DFT results

Sr2BN2I in P21/m, No. 11 by r2SCAN meta-GGA => n(B 2p) per atom summed over filled states 1.5, occupied B 2p band center relative to the valence band maximum -2.49 eV, n(N 2p) per atom summed over filled states 4.5, occupied N 2p band center relative to the valence band maximum -1.72 eV, n(I 5p) per atom summed over filled states 5.7, occupied I 5p band center relative to the valence band maximum -2.62 eV
CaNi2RhGa4 in R-3m, No. 166 by r2SCAN meta-GGA => n(Ga 4p) per atom summed over filled states 2.4, DOS-weighted average of E − EF over occupied Ga 4p states -3.45 eV
Pt2Sn in Pnma, No. 62 by r2SCAN meta-GGA => n(Pt 5d) per atom summed over filled states 9.1, DOS-weighted average of E − EF over occupied Pt 5d states -3.45 eV, n(Sn 5s) per atom summed over filled states 1.4, DOS-weighted average of E − EF over occupied Sn 5s states -8.45 eV, n(Sn 5p) per atom summed over filled states 2.6, DOS-weighted average of E − EF over occupied Sn 5p states -4.73 eV
Ba3EuPa2O9 in C2 by r2SCAN meta-GGA => n(Ba 5p) per atom summed over filled states 5.8, occupied Ba 5p band center relative to the valence band maximum -14.64 eV, n(Eu 5d) per atom summed over filled states 1.0, occupied Eu 5d band center relative to the valence band maximum -5.42 eV, n(Eu 4f) per atom summed over filled states 6.8, occupied Eu 4f band center relative to the valence band maximum -0.18 eV
PdAs in Pnma, No. 62 by r2SCAN meta-GGA => n(Pd 4d) per atom summed over filled states 9.1, DOS-weighted average of E − EF over occupied Pd 4d states -3.73 eV, n(As 4s) per atom summed over filled states 1.7, DOS-weighted average of E − EF over occupied As 4s states -11.34 eV, n(As 4p) per atom summed over filled states 3.4, DOS-weighted average of E − EF over occupied As 4p states -4.00 eV
NaAsS2 in P21/c, No. 14 by r2SCAN meta-GGA => n(As 4s) per atom summed over filled states 1.8, occupied As 4s band center relative to the valence band maximum -10.15 eV, n(As 4p) per atom summed over filled states 2.8, n(S 3p) per atom summed over filled states 4.7, occupied S 3p band center relative to the valence band maximum -2.05 eV
LuCoIr2B2 in Cmmm, No. 65 by r2SCAN meta-GGA => n(Lu 5d) per atom summed over filled states 2.2, DOS-weighted average of E − EF over occupied Lu 5d states -3.41 eV, n(Lu 4f) per atom summed over filled states 14, DOS-weighted average of E − EF over occupied Lu 4f states -4.73 eV, n(Co 3d) per atom summed over filled states 7.9, DOS-weighted average of E − EF over occupied Co 3d states -2.03 eV
Hf2Pt9Sb in P4/mmm, No. 123 by r2SCAN meta-GGA => n(Sb 5p) per atom summed over filled states 3.2, DOS-weighted average of E − EF over occupied Sb 5p states -5.77 eV
Y12Ni6Pt in Im-3, No. 204 by r2SCAN meta-GGA => n(Y 4d) per atom summed over filled states 2.1, DOS-weighted average of E − EF over occupied Y 4d states -1.58 eV, n(Ni 3d) per atom summed over filled states 8.9, DOS-weighted average of E − EF over occupied Ni 3d states -2.01 eV, n(Pt 5d) per atom summed over filled states 9.1, DOS-weighted average of E − EF over occupied Pt 5d states -2.82 eV
Tl2AgRhF6 in Fm-3m, No. 225 by r2SCAN meta-GGA => n(Tl 6s) per atom summed over filled states 1.9, occupied Tl 6s band center relative to the valence band maximum -3.45 eV, n(Tl 6p) per atom summed over filled states 0.4, occupied Tl 6p band center relative to the valence band maximum -4.49 eV, n(Ag 4d) per atom summed over filled states 9.9, occupied Ag 4d band center relative to the valence band maximum -1.37 eV
Ti4AgGaC2 in P63/mmc, No. 194 by r2SCAN meta-GGA => n(Ti 3d) per atom summed over filled states 2.8, DOS-weighted average of E − EF over occupied Ti 3d states -2.24 eV, n(Ag 4d) per atom summed over filled states 9.8, DOS-weighted average of E − EF over occupied Ag 4d states -4.79 eV, n(Ga 4s) per atom summed over filled states 1.2, DOS-weighted average of E − EF over occupied Ga 4s states -5.84 eV
Cu3Hf3S8 in R-3m by r2SCAN meta-GGA => n(Cu 3d) per atom summed over filled states 9.6, DOS-weighted average of E − EF over occupied Cu 3d states -2.11 eV, n(Hf 5d) per atom summed over filled states 2.6, n(S 3p) per atom summed over filled states 4.7, DOS-weighted average of E − EF over occupied S 3p states -3.59 eV
RbNdO2 in R-3m, No. 166 by r2SCAN meta-GGA => n(Rb 4p) per atom summed over filled states 5.9, occupied Rb 4p band center relative to the valence band maximum -9.89 eV, n(Nd 5d) per atom summed over filled states 1.3, occupied Nd 5d band center relative to the valence band maximum -1.40 eV, n(O 2p) per atom summed over filled states 5.0, occupied O 2p band center relative to the valence band maximum -0.87 eV
LaCuAu11 in C2/m, No. 12 by r2SCAN meta-GGA => n(Au 5d) per atom summed over filled states 9.7, DOS-weighted average of E − EF over occupied Au 5d states -4.44 eV
Y3NbRu4 in P4/mmm, No. 123 by r2SCAN meta-GGA => n(Y 4d) per atom summed over filled states 2.1, DOS-weighted average of E − EF over occupied Y 4d states -1.99 eV, n(Nb 4d) per atom summed over filled states 3.9, DOS-weighted average of E − EF over occupied Nb 4d states -3.01 eV, n(Ru 4d) per atom summed over filled states 7.4, DOS-weighted average of E − EF over occupied Ru 4d states -1.94 eV
Ca3Zn4Sn2 in C2/m, No. 12 by r2SCAN meta-GGA => n(Zn 3d) per atom summed over filled states 10, DOS-weighted average of E − EF over occupied Zn 3d states -7.55 eV, n(Sn 5s) per atom summed over filled states 1.7, DOS-weighted average of E − EF over occupied Sn 5s states -7.58 eV, n(Sn 5p) per atom summed over filled states 4.3, DOS-weighted average of E − EF over occupied Sn 5p states -2.24 eV
Ba5Sb5As2 in C2/m, No. 12 by r²SCAN+rVV10 => n(Ba 5p) per atom summed over filled states 6.0, DOS-weighted average of E − EF over occupied Ba 5p states -13.93 eV, n(Sb 5s) per atom summed over filled states 1.8, DOS-weighted average of E − EF over occupied Sb 5s states -8.87 eV, n(Sb 5p) per atom summed over filled states 4.1, DOS-weighted average of E − EF over occupied Sb 5p states -2.15 eV
Sr2UO2N2 in I4/mmm, No. 139 by r2SCAN meta-GGA => n(U 6d) per atom summed over filled states 2.0, occupied U 6d band center relative to the valence band maximum -3.80 eV, n(U 5f) per atom summed over filled states 2.7, occupied U 5f band center relative to the valence band maximum -2.22 eV, n(O 2p) per atom summed over filled states 5.0, occupied O 2p band center relative to the valence band maximum -3.03 eV
CoNiZnGa in F-43m, No. 216 by r2SCAN meta-GGA => n(Ga 4s) per atom summed over filled states 1.3, DOS-weighted average of E − EF over occupied Ga 4s states -7.63 eV, n(Ga 4p) per atom summed over filled states 2.9, DOS-weighted average of E − EF over occupied Ga 4p states -4.14 eV
NbNiCuZn in F-43m, No. 216 by r2SCAN meta-GGA => n(Nb 4d) per atom summed over filled states 4.8, DOS-weighted average of E − EF over occupied Nb 4d states -2.57 eV, n(Ni 3d) per atom summed over filled states 8.8, DOS-weighted average of E − EF over occupied Ni 3d states -2.08 eV, n(Cu 3d) per atom summed over filled states 9.7, DOS-weighted average of E − EF over occupied Cu 3d states -3.47 eV
Ca2Ir7Al12 in P-6, No. 174 by r2SCAN meta-GGA => n(Ir 5d) per atom summed over filled states 8.3, DOS-weighted average of E − EF over occupied Ir 5d states -3.00 eV, n(Al 3p) per atom summed over filled states 2.2, DOS-weighted average of E − EF over occupied Al 3p states -3.98 eV
half-Heusler TbNiSb by r2SCAN meta-GGA => n(Tb 5d) per atom summed over filled states 2.4, occupied Tb 5d band center relative to the valence band maximum -2.54 eV, n(Ni 3d) per atom summed over filled states 8.9, occupied Ni 3d band center relative to the valence band maximum -1.71 eV, n(Sb 5s) per atom summed over filled states 1.5, occupied Sb 5s band center relative to the valence band maximum -9.83 eV
TaCrMn4 in F-43m, No. 216 by r2SCAN meta-GGA => n(Ta 5d) per atom summed over filled states 4.2, DOS-weighted average of E − EF over occupied Ta 5d states -2.34 eV, n(Cr 3d) per atom summed over filled states 4.9, DOS-weighted average of E − EF over occupied Cr 3d states -2.24 eV, n(Mn 3d) per atom summed over filled states 5.8, DOS-weighted average of E − EF over occupied Mn 3d states -2.55 eV
CrNi2Ru in Pmmn, No. 59 by r2SCAN meta-GGA => n(Cr 3d) per atom summed over filled states 5.0, DOS-weighted average of E − EF over occupied Cr 3d states -2.50 eV, n(Ni 3d) per atom summed over filled states 8.8, DOS-weighted average of E − EF over occupied Ni 3d states -2.19 eV, n(Ru 4d) per atom summed over filled states 7.3, DOS-weighted average of E − EF over occupied Ru 4d states -3.34 eV
Ba6Ga2Bi in Immm by r2SCAN meta-GGA => n(Bi 6s) per atom summed over filled states 1.9, DOS-weighted average of E − EF over occupied Bi 6s states -10.38 eV, n(Bi 6p) per atom summed over filled states 4.8, DOS-weighted average of E − EF over occupied Bi 6p states -1.94 eV
CsLiBaP2O7 in P21/c, No. 14 by r2SCAN meta-GGA => n(Cs 5p) per atom summed over filled states 6.0, occupied Cs 5p band center relative to the valence band maximum -6.18 eV, n(Ba 5p) per atom summed over filled states 5.9, occupied Ba 5p band center relative to the valence band maximum -10.10 eV, n(P 3p) per atom summed over filled states 1.1, occupied P 3p band center relative to the valence band maximum -4.79 eV
LaMn4B4 in P2/c, No. 13 by r2SCAN meta-GGA => n(La 5d) per atom summed over filled states 2.2, DOS-weighted average of E − EF over occupied La 5d states -3.28 eV, n(La 4f) per atom summed over filled states 0.2, DOS-weighted average of E − EF over occupied La 4f states -2.14 eV, n(Mn 3d) per atom summed over filled states 5.7, DOS-weighted average of E − EF over occupied Mn 3d states -2.47 eV
SrPdSb2 in Cmcm, No. 63 by r²SCAN+rVV10 => n(Pd 4d) per atom summed over filled states 9.4, DOS-weighted average of E − EF over occupied Pd 4d states -3.54 eV, n(Sb 5s) per atom summed over filled states 1.7, DOS-weighted average of E − EF over occupied Sb 5s states -9.56 eV, n(Sb 5p) per atom summed over filled states 3.8, DOS-weighted average of E − EF over occupied Sb 5p states -3.18 eV
Li2ScTiS4 in P2/m by r2SCAN meta-GGA => n(Sc 3d) per atom summed over filled states 1.7, n(Ti 3d) per atom summed over filled states 2.6, DOS-weighted average of E − EF over occupied Ti 3d states -3.04 eV, n(S 3p) per atom summed over filled states 4.9, DOS-weighted average of E − EF over occupied S 3p states -3.84 eV
Hg(AsF6)Br in P1, No. 1 by r²SCAN+rVV10 => n(Br 4p) per atom summed over filled states 5.3, occupied Br 4p band center relative to the valence band maximum -0.96 eV, n(F 2p) per atom summed over filled states 5.5, occupied F 2p band center relative to the valence band maximum -3.49 eV
C11H14ClNO in P-1 by r²SCAN+rVV10 => n(C 2p) per atom summed over filled states 2.8, occupied C 2p band center relative to the valence band maximum -4.40 eV, n(H 1s) per atom summed over filled states 0.7, occupied H 1s band center relative to the valence band maximum -4.89 eV, n(O 2p) per atom summed over filled states 4.7, occupied O 2p band center relative to the valence band maximum -2.40 eV
MgP6N12H4 in Cmce, No. 64 by r2SCAN meta-GGA => n(P 3p) per atom summed over filled states 1.5, occupied P 3p band center relative to the valence band maximum -6.78 eV, n(N 2p) per atom summed over filled states 4.4, occupied N 2p band center relative to the valence band maximum -3.71 eV, n(H 1s) per atom summed over filled states 0.4, occupied H 1s band center relative to the valence band maximum -7.36 eV